Computed values

monoclinic AsCrO5Zn in #15 by r2SCAN+U → density 4.72 g/cm³, energy above competing phases 53 meV/atom